Compound & Space group & Case & Method & Remark & Result \\
\hline
Sr6CaY2Cu6Ga3O21 & Cc & - & r²SCAN & - & magnetic moment 0.00 Bohr magnetons per atom \\
YbNi5 & P6/mmm & - & r²SCAN & - & electronic density of states N(E_F) with SO coupling 1.94 per eV per atom \\
Ruddlesden–Popper Sr3Ti2O7 & I4/mmm & In substituting for Ti, 1 in 8 & WC & doubtful: the moment doesn't fit the electron count, so bands are partly filled on this k-mesh & net spin magnetization integrated over the cell 0.779 μB; highest spin magnetic moment among all atomic sites 0.084 μB \\
HfNi9Y2 & R-3m & - & r²SCAN & - & computed energy band gap 0.00 eV \\
CsYbS2 & P63/mmc & - & r²SCAN+rVV10 & - & G 26.3 GPa; Young's modulus E 66.2 GPa; Poisson's ratio 0.26; ρ 5.51 g/cm3; bulk modulus (K) 45.2 GPa; universal elastic anisotropy index 0.02 \\
AsCa4I2P & P2/m & - & r²SCAN & - & ΔH_f -1.71 eV per atom \\
Ba3Bi2O9Sr & P-3m1 & - & r²SCAN+SOC & The undoped crystal's own electrons and holes change the coefficient by 10 μV/K or more up to 10¹⁸ per cm³ at 600 K and up to 10²⁰ at 900 K, and the second set's often at heavier doping and lower temperature too. Those values, of which some even have their sign reversed, hang on the gap, and on giving electrons and holes the same relaxation time. r2SCAN usually makes a gap too narrow & undoped Seebeck coefficient at 600 K in the density-of-states scattering model -500 μV K⁻¹; undoped Seebeck coefficient at 900 K in the density-of-states scattering model -316 μV K⁻¹ \\
Pb3SiZr5 & P6_3/mcm & - & r²SCAN & - & lead electric field gradient (V_zz) -25.6 ×10²¹ V/m²; EFG asymmetry (Pb) 0.61; silicon electric field gradient (V_zz) 3.89 ×10²¹ V/m²; EFG asymmetry (Si) 0.00 \\